Crystal & Symmetry & System & Functional & Remark & Result & observed \\
\hline
cubic HfTi₇ & No. 229 & double counting: fixed, bands: pbesol, kelvin: 600 & PBEsol+DMFT at 600 K with a fixed double counting & - & magnetic-ion PDOS normalized to the total DOS at the poorer DMFT gap edge (0 when the gap is absent or determined by a wide band) 0.00 %; electronic heat capacity coefficient by DMFT 57.6 mJ/(mol K²) & - \\
NiGaSn & F-43m & - & PBEsol+DMFT & - & γel 2.523 mJ/(mol K²) & - \\
orthorhombic Sc₃CoSb₂ & No. 62 & - & r²SCAN & - & hull distance 55 meV per atom; crystal binding energy relative to isolated atoms 4.46 eV/atom; DOS at the Fermi level 0.45 per eV per atom; γ_bare 6.36 mJ/(mol K²); density ρ 5.69 g/cm3; formation energy with SOC -0.804 eV/atom & - \\
Co2Ni4Pt3 & C2/m & - & r²SCAN & - & hull distance 10 meV per atom; crystal binding energy relative to isolated atoms 5.12 eV/atom; DOS at the Fermi level 0.80 per eV per atom; γ_bare 16.92 mJ/(mol K²); density ρ 14 g/cm3; formation energy with SOC -0.101 eV/atom & - \\
Fe9O10 & P-1 & - & r2SCAN+U & - & heat capacity Cv at 50 K 46 J/(mol K); heat capacity Cv at 100 K 162 J/(mol K); heat capacity Cv at 200 K 321 J/(mol K); heat capacity Cv at 298 K 391 J/(mol K); heat capacity Cv at 600 K 450 J/(mol K); heat capacity Cv at 1000 K 466 J/(mol K) & - \\
tetragonal CoNi₃Se₂S₂ & No. 111 & superlattice with a 2 + 2 repeat & PBEsol+DMFT & - & γel 25.568 mJ/(mol K²) & - \\
TiP2Se6 & R3 & - & r2SCAN+rVV10 & - & lattice vibrational entropy at 50 K 42.3 J/(mol K); lattice vibrational entropy at 100 K 113.4 J/(mol K); lattice vibrational entropy at 200 K 223.2 J/(mol K); lattice vibrational entropy at 298 K 300.6 J/(mol K); lattice vibrational entropy at 600 K 449.1 J/(mol K); lattice vibrational entropy at 1000 K 561.6 J/(mol K) & - \\
orthorhombic KAg₂Cl₃ & No. 71 & - & a learned potential, quasi-harmonic to first order, at constant pressure, without any electrons' part, on a structure that the potential relaxed and DFT didn't & - & constant-pressure heat capacity at 300 K from a machine-learning potential 153.0 J/(mol K) & - \\
rhombohedral YPdAu₄ & No. 160 & - & r²SCAN & - & hull distance 13 meV per atom; crystal binding energy relative to isolated atoms 4.21 eV/atom; DOS at the Fermi level 0.48 per eV per atom; γ_bare 6.84 mJ/(mol K²); density ρ 14.36 g/cm3; formation energy with SOC -0.571 eV/atom & - \\
orthorhombic Ti₂VAu & No. 40 & - & PBEsol+DMFT & - & γel 12.548 mJ/(mol K²) & - \\
orthorhombic Rb₂MnO₃ & No. 63 & - & r2SCAN+U & - & lattice vibrational entropy at 50 K 22.8 J/(mol K); lattice vibrational entropy at 100 K 62.4 J/(mol K); lattice vibrational entropy at 200 K 124.8 J/(mol K); lattice vibrational entropy at 298 K 171.6 J/(mol K); lattice vibrational entropy at 600 K 265.8 J/(mol K); lattice vibrational entropy at 1000 K 339.6 J/(mol K) & - \\
NiSn with silver occupying 5 out of 10 nickel sites and aluminum occupying 5 out of 10 tin sites & - & - & r²SCAN & it fails the test of stability & (V_compound − V_elements)/V_elements 0.86 %; formation energy relative to the pure elements -0.1130 eV/atom; energy above the convex hull of competing phases 0.2297 eV/atom & - \\
hexagonal ZrMo₂ & No. 194 & - & r²SCAN & - & hull distance 26 meV per atom; crystal binding energy relative to isolated atoms 5.75 eV/atom; DOS at the Fermi level 0.53 per eV per atom; γ_bare 3.72 mJ/(mol K²); density ρ 8.58 g/cm3 & ZrMo2 (C15 Laves, Fd-3m): density 8.605 g/cm³ (polycrystal, theoretical density from lattice constant, XRD) \\
trigonal Ag₇Au₃Zn & No. 156 & - & r²SCAN & - & hull distance 87 meV per atom; crystal binding energy relative to isolated atoms 2.90 eV/atom; DOS at the Fermi level 0.21 per eV per atom; γ_bare 5.5 mJ/(mol K²); density ρ 11.85 g/cm3; formation energy with SOC -0.003 eV/atom & - \\
monoclinic Sc₄NIBr₄ & No. 12 & - & r2SCAN+rVV10 & - & hull distance 23 meV per atom; crystal binding energy relative to isolated atoms 4.61 eV/atom; DOS at the Fermi level 0.10 per eV per atom; γ_bare 2.4 mJ/(mol K²); density ρ 4.64 g/cm3; formation energy with SOC -1.699 eV/atom & - \\
Ca2Ni4GaP3 & P-4m2 & - & r²SCAN & - & hull distance 42 meV per atom; crystal binding energy relative to isolated atoms 4.39 eV/atom; DOS at the Fermi level 0.57 per eV per atom; γ_bare 13.4 mJ/(mol K²); density ρ 5.45 g/cm3 & - \\
cubic HfTiCoCu & No. 216 & - & r2SCAN, quasi-harmonic to first order, at constant pressure, with the electrons' part, if any & - & heat capacity at constant pressure at 300 K (r2SCAN) 97.2 J/(mol K) & - \\
NiN & F-43m & - & PBEsol+DMFT & - & γel 5.208 mJ/(mol K²) & - \\
tetragonal La₂Co₂AlSi & No. 99 & - & PBEsol+DMFT & - & γel 11.784 mJ/(mol K²) & - \\
orthorhombic Y₃InO & No. 40 & - & r2SCAN+rVV10 & - & hull distance 39 meV per atom; crystal binding energy relative to isolated atoms 5.28 eV/atom; DOS at the Fermi level 0.38 per eV per atom; γ_bare 4.45 mJ/(mol K²); density ρ 5.20 g/cm3 & - \\
orthorhombic AsNO & No. 24 & - & GGA-PBEsol & - & lowest zone-centre optic mode frequency (negative when imaginary) 175.6 cm-1; coefficient of linear expansion at 300 K averaged over the three principal axes 6.016 ×10⁻⁶ K⁻¹; Grüneisen γ(300 K) 0.361; constant-pressure heat capacity (Cp) at 300 K 52.38 J/(mol K); S at 298.15 K 54.66 J/(mol K) & - \\
tetragonal Ir₂PtB₂ & No. 139 & - & r²SCAN & - & hull distance 64 meV per atom; crystal binding energy relative to isolated atoms 6.67 eV/atom; DOS at the Fermi level 0.39 per eV per atom; γ_bare 4.55 mJ/(mol K²); density ρ 17.16 g/cm3; formation energy with SOC -0.200 eV/atom & - \\
rhombohedral Hf₃VS₈ & No. 166 & - & PBEsol+DMFT & - & γel 34.78 mJ/(mol K²) & - \\
rhombohedral Tl₂CeOs₃O₁₂ & No. 166 & - & r²SCAN & - & hull distance 97 meV per atom; crystal binding energy relative to isolated atoms 5.14 eV/atom; DOS at the Fermi level 0.34 per eV per atom; γ_bare 14.6 mJ/(mol K²); density ρ 7.75 g/cm3; formation energy with SOC -1.425 eV/atom & - \\
hexagonal YCo₃Ge₂ & No. 191 & - & r²SCAN & - & hull distance 115 meV per atom; crystal binding energy relative to isolated atoms 4.69 eV/atom; DOS at the Fermi level 0.39 per eV per atom; γ_bare 5.46 mJ/(mol K²); density ρ 7.96 g/cm3 & - \\
monoclinic ScAgSi & No. 11 & - & r²SCAN & - & hull distance 22 meV per atom; crystal binding energy relative to isolated atoms 4.41 eV/atom; DOS at the Fermi level 0.10 per eV per atom; γ_bare 0.75 mJ/(mol K²); density ρ 5.67 g/cm3 & - \\
orthorhombic Sc₂Cu₂Ga₃ & No. 63 & - & r²SCAN & - & hull distance 56 meV per atom; crystal binding energy relative to isolated atoms 3.96 eV/atom; DOS at the Fermi level 0.50 per eV per atom; γ_bare 8.26 mJ/(mol K²); density ρ 6.07 g/cm3 & - \\
cubic Ni₃SnN & No. 221 & (111) in-plane biaxial strain of -3% & PBEsol+DMFT & - & γel 8.625 mJ/(mol K²) & - \\
orthorhombic La₄SiBr₆ & No. 55 & - & r2SCAN+rVV10 & - & hull distance 44 meV per atom; crystal binding energy relative to isolated atoms 4.67 eV/atom; DOS at the Fermi level 0.38 per eV per atom; γ_bare 9.7 mJ/(mol K²); density ρ 4.11 g/cm3 & - \\
trigonal VTi₂SiC₄ & No. 156 & uniaxial strain ε = -1.5% along [112̄0] & PBEsol+DMFT & - & γel 8.152 mJ/(mol K²) & - \\
hexagonal vanadium(II) selenide (VSe) & No. 187 & - & PET-OMAD-S (machine-learned potential) & - & lowest zone-centre optic mode frequency (negative when imaginary) 299.0 cm-1; coefficient of linear expansion at 300 K averaged over the three principal axes 10.60 ×10⁻⁶ K⁻¹; basal-plane linear expansion coefficient α⊥ at 300 K 11.29 ×10⁻⁶ K⁻¹; c-axis coefficient of thermal expansion (CTE) at 300 K 9.222 ×10⁻⁶ K⁻¹; Grüneisen γ(300 K) 1.818; constant-pressure heat capacity (Cp) at 300 K 46.08 J/(mol K) & - \\
cubic ScIr₂In & No. 225 & - & r²SCAN & - & lowest zone-centre optic mode frequency (negative when imaginary) 137.2 cm-1; coefficient of linear expansion at 300 K averaged over the three principal axes 8.294 ×10⁻⁶ K⁻¹; Grüneisen γ(300 K) 2.029; constant-pressure heat capacity (Cp) at 300 K 96.12 J/(mol K); S at 298.15 K 137.72 J/(mol K) & - \\